Computed values

Calculations on interstitial H in CaMg(AsO4)F in C2/c (in the growth limit that most favours this defect) with r2SCAN with HSE06 band edges yield an energy of defect formation with the Fermi level at the gap centre of 0.87 eV. Calculations on an O interstitial in scheelite LuNbO4 in I41/a (in the growth limit that most favours this defect) with r2SCAN with HSE06 band edges yield an energy of defect formation with the Fermi level at the gap centre of 2.59 eV.